Simulation summary

crystal	space group	case	functional	remark	result
monoclinic ZrSe2S	P21/m	-	HSE	-	computed direct gap Eg^dir 1.38 eV; computed E_gap with SO coupling 1.22 eV
cubic antiperovskite Ca3PN(100) covered by fcc silver(100), fit 2	-	-	r2SCAN+rVV10 with HSE06 band edges	this method failed a lab check: a barrier's change between two metals on one substrate	Ec − EF at the interface 1.34 eV; EF − Ev at the interface 0.281 eV
trigonal InSnAsSe	P3m1	-	HSE06+D3(BJ)	-	computed Eg^dir 0.641 eV
C12H16AuNS	P-1	-	r2SCAN+rVV10	-	atomic volume 9.6 Å3/atom
orthorhombic Al2CaSe2S2	Cccm	-	r²SCAN	-	formation energy -1.51 eV per atom
BaGaSnH	P3m1	interstitial H, in equilibrium with the phases into which the crystal would decompose	r2SCAN with HSE06 band edges	further charges may be stable	defect formation energy of the +1 charge state for EF at the valence band edge 0.37 eV; defect formation energy of the -1 charge state for EF at the valence band edge 1.85 eV
tetragonal PdHf2Mg2	I4/mmm	-	HISS	-	lowest optical-branch frequency at the BZ center (negative for an imaginary mode) 62.53 cm^-1
cubic Pt5Se8	F-43m	-	RPBE	−1.54 eV on another face	*CO adsorption energy ΔE from RPBE -0.71 eV
Ni2CoSi	P4/mmm	-	r2SCAN+SOC	-	cobalt orbital moment m_orb for S ∥ c 0.050 μB; nickel orbital moment m_orb for S ∥ a 0.010 μB; cobalt orbital moment m_orb for S ∥ a 0.043 μB
Ba2PN3	P-1	at 300 K	r²SCAN	-	lattice thermal conductivity (κl) along [100] 1.5 W/mK; κL,b 1.9 W/mK; lattice thermal conductivity along [001] 1.8 W/mK
tetragonal TiCs4S4	P42/nmc	-	r2SCAN+rVV10	-	formation energy relative to the convex hull 0.0 meV per atom; atomization energy per atom 3.84 eV per atom; mass per unit volume 3.58 g/cm3
orthorhombic CdBaS2	Pnma	-	HSE	-	computed direct gap Eg^dir 2.64 eV; computed E_gap with SO coupling 2.64 eV